The (101) surface of FeSn4 (P4/mcc) (8.5 Å film) was studied in PBEsol+DMFT, where its electronic heat capacity coefficient γ equals 27.365 mJ/(mol K²). Within r2SCAN, Ag8Ca3Ga3 (Immm, #71) is found to have an energy above hull of 85 meV/atom, a cohesive energy of 2.91 eV/atom, a states at Fermi level of 0.45 per eV per atom, an unenhanced Sommerfeld coefficient of 15.0 mJ/(mol K²) and a density of 6.79 g/cm³. Within r2SCAN, Bi3F6N (Pbcm, #57) is found to have an isochoric heat capacity (50 K) of 70 J/(mol K), an isochoric heat capacity (100 K) of 138 J/(mol K), an isochoric heat capacity (200 K) of 199 J/(mol K), an isochoric heat capacity (298 K) of 222 J/(mol K), an isochoric heat capacity (600 K) of 242 J/(mol K) and an isochoric heat capacity (1000 K) of 247 J/(mol K). Ga2Ru2V3 (R-3m, #166) was studied in r2SCAN, where its energy above hull equals 16 meV/atom, its cohesive energy equals 5.04 eV/atom, its states at Fermi level equals 0.28 per eV per atom, its unenhanced Sommerfeld coefficient equals 4.55 mJ/(mol K²) and its density equals 8.66 g/cm³. rock-salt LaSe was studied in r²SCAN with the coupling to phonons, where its Sommerfeld coefficient γ in r2SCAN, with any correction for spin-orbit coupling equals 4.73 mJ/(mol K²). As measured, it has a Sommerfeld coefficient of 4.4 mJ/(mol K²) (NaCl type, separated from specific heat at medium temperatures). Sn3SeTe2 (P-3m1) was studied in PBEsol, where its lowest optical phonon at the zone centre (negative if imaginary) equals 32.84 cm⁻¹, its mean linear thermal expansion coefficient at 300 K equals 19.55 10⁻⁶/K, its thermal expansion coefficient across the c axis at 300 K equals 20.06 10⁻⁶/K, its thermal expansion coefficient along the c axis at 300 K equals 18.53 10⁻⁶/K, its mean Grüneisen parameter at 300 K equals 2.138 and its heat capacity at constant pressure at 300 K equals 153.00 J/(mol K). AsCuO4 (C2/m, #12) was studied in r²SCAN+rVV10, where its isochoric heat capacity (50 K) equals 11.4 J/(mol K), its isochoric heat capacity (100 K) equals 33.6 J/(mol K), its isochoric heat capacity (200 K) equals 75.0 J/(mol K), its isochoric heat capacity (298 K) equals 102.6 J/(mol K), its isochoric heat capacity (600 K) equals 134.4 J/(mol K) and its isochoric heat capacity (1000 K) equals 144.0 J/(mol K). HfTa3V4 (Cmmm, #65) was studied in PBEsol+DMFT, where its electronic heat capacity coefficient γ equals 54.808 mJ/(mol K²). Within PBEsol+DMFT, FeIr7 (Fm-3m) (at 20 GPa) (remark: not the ground state) is found to have an electronic heat capacity coefficient γ of 22.552 mJ/(mol K²). Within r2SCAN, GdV2Al20 (Fd-3m) is found to have an energy above hull of 0.0 meV/atom, a cohesive energy of 3.92 eV/atom, a states at Fermi level of 0.33 per eV per atom, an unenhanced Sommerfeld coefficient of 18.2 mJ/(mol K²) and a density of 3.55 g/cm³. Within PBEsol+DMFT, Ni3Co (P63/mmc) is found to have an electronic heat capacity coefficient γ of 90.96 mJ/(mol K²). Within r2SCAN, CrCu5Ga2 (P4/mmm) is found to have an energy above hull of 56 meV/atom, a cohesive energy of 3.62 eV/atom, a states at Fermi level of 0.28 per eV per atom, an unenhanced Sommerfeld coefficient of 5.28 mJ/(mol K²) and a density of 8.36 g/cm³. Within r2SCAN, MgRh4Zn2Zr (P4/mmm, #123) is found to have an energy above hull of 0.0 meV/atom, a cohesive energy of 4.70 eV/atom, a states at Fermi level of 0.35 per eV per atom, an unenhanced Sommerfeld coefficient of 6.64 mJ/(mol K²) and a density of 9.35 g/cm³. Within r2SCAN, Mg2RhSr (Cmcm, #63) is found to have an energy above hull of 0.0 meV/atom, a cohesive energy of 2.99 eV/atom, a states at Fermi level of 0.48 per eV per atom, an unenhanced Sommerfeld coefficient of 4.56 mJ/(mol K²) and a density of 4.06 g/cm³. MgPt2Si2Y (P-3m1, #164) was studied in r2SCAN, where its energy above hull equals 29 meV/atom, its cohesive energy equals 5.44 eV/atom, its states at Fermi level equals 0.36 per eV per atom, its unenhanced Sommerfeld coefficient equals 5.04 mJ/(mol K²), its density equals 8.86 g/cm³ and its formation energy with spin-orbit coupling equals -1.007 eV/atom. Fe4TiV3 (P4/mmm, #123) was studied in r2SCAN, where its energy above hull equals 43 meV/atom, its cohesive energy equals 4.77 eV/atom, its states at Fermi level equals 0.73 per eV per atom, its unenhanced Sommerfeld coefficient equals 13.84 mJ/(mol K²) and its density equals 6.82 g/cm³. Within r²SCAN+rVV10, harmonic, at constant volume, Bi2(SeO3)2(SeO4) (C2/c) is found to have a harmonic heat capacity at 298 K by r2SCAN of 286 J/(mol K). a (100)-oriented GaNbZr surface (P4/nmm, #129) (3.8 Å slab) was studied in PBEsol+DMFT, where its electronic heat capacity coefficient γ equals 10.698 mJ/(mol K²). Within r²SCAN+rVV10, amorphous La59Ti41 oxide (remark: a learned potential made the glass) is found to have a vibrational entropy at 300 K of 2.68 k_B per atom and a zero-point energy of 61.1 meV/atom. Ba6Pt2Au (P-31m) was studied in r²SCAN+rVV10, where its energy above hull equals 5 meV/atom, its cohesive energy equals 3.89 eV/atom, its states at Fermi level equals 0.64 per eV per atom, its unenhanced Sommerfeld coefficient equals 13.50 mJ/(mol K²), its density equals 5.66 g/cm³ and its formation energy with spin-orbit coupling equals -0.588 eV/atom. Within r²SCAN+rVV10, Ba2HgS3 (Pnma, #62) is found to have a vibrational entropy (50 K) of 39.0 J/(mol K), a vibrational entropy (100 K) of 97.8 J/(mol K), a vibrational entropy (200 K) of 183.0 J/(mol K), a vibrational entropy (298 K) of 238.8 J/(mol K), a vibrational entropy (600 K) of 340.8 J/(mol K) and a vibrational entropy (1000 K) of 416.4 J/(mol K). Within PET-OMAD-S (machine-learned potential), CNNbTi (P4/mmm, #123) is found to have a lowest optical phonon at the zone centre (negative if imaginary) of 206.9 cm⁻¹, a mean linear thermal expansion coefficient at 300 K of 3.901 10⁻⁶/K, a thermal expansion coefficient across the c axis at 300 K of 4.322 10⁻⁶/K, a thermal expansion coefficient along the c axis at 300 K of 3.059 10⁻⁶/K, a mean Grüneisen parameter at 300 K of 1.082 and a heat capacity at constant pressure at 300 K of 74.96 J/(mol K). AgGa6La (P4/mmm, #123) was studied in r2SCAN, where its energy above hull equals 0.0 meV/atom, its cohesive energy equals 3.36 eV/atom, its states at Fermi level equals 0.21 per eV per atom, its unenhanced Sommerfeld coefficient equals 4.00 mJ/(mol K²) and its density equals 6.99 g/cm³. Within r2SCAN, Hf2CN4 (P-3m1) is found to have an entropy at 298.15 K of 129.50 J/(mol K). Within PBEsol+DMFT, RhAl4Ge (I41/amd) is found to have an electronic heat capacity coefficient γ of 4.326 mJ/(mol K²). Within r2SCAN, Ca2FeGe4Ni3 (P-4m2, #115) is found to have an energy above hull of 49 meV/atom, a cohesive energy of 4.29 eV/atom, a states at Fermi level of 0.48 per eV per atom, an unenhanced Sommerfeld coefficient of 11.4 mJ/(mol K²) and a density of 6.13 g/cm³. Within r²SCAN+U, Co3Cs2F12Rh (C2/m, #12) is found to have an energy above hull of 7 meV/atom, a states at Fermi level of 0.45 per eV per atom, an unenhanced Sommerfeld coefficient of 19.3 mJ/(mol K²) and a density of 4.56 g/cm³. Within r2SCAN, GeTh2 (I4/mcm, #140) is found to have an energy above hull of 0.0 meV/atom, a cohesive energy of 5.89 eV/atom, a states at Fermi level of 0.60 per eV per atom, an unenhanced Sommerfeld coefficient of 4.20 mJ/(mol K²), a density of 10.62 g/cm³ and a formation energy with spin-orbit coupling of -0.644 eV/atom. Within r2SCAN, GaZr2 (I4/mcm, #140) is found to have a heat capacity at constant pressure at 300 K of 74.4 J/(mol K), a specific heat at 300 K of 0.295 J/(g K) and an electrons part of heat capacity of 1.8 J/(mol K). Within r2SCAN, ZrCuSn (P63mc) is found to have an energy above hull of 9 meV/atom, a cohesive energy of 4.71 eV/atom, a states at Fermi level of 0.39 per eV per atom, an unenhanced Sommerfeld coefficient of 2.76 mJ/(mol K²), a density of 8.06 g/cm³ and a formation energy with spin-orbit coupling of -0.424 eV/atom. Within r2SCAN, Au6BaSi2 (P4/mmm, #123) is found to have an energy above hull of 93 meV/atom, a cohesive energy of 3.85 eV/atom, a states at Fermi level of 0.24 per eV per atom, an unenhanced Sommerfeld coefficient of 5.13 mJ/(mol K²), a density of 12.86 g/cm³ and a formation energy with spin-orbit coupling of -0.300 eV/atom. Within r2SCAN, AuPt2Sc5 (Pbam, #55) is found to have an energy above hull of 97 meV/atom, a cohesive energy of 5.27 eV/atom, a states at Fermi level of 0.98 per eV per atom, an unenhanced Sommerfeld coefficient of 18.48 mJ/(mol K²), a density of 8.36 g/cm³ and a formation energy with spin-orbit coupling of -0.915 eV/atom.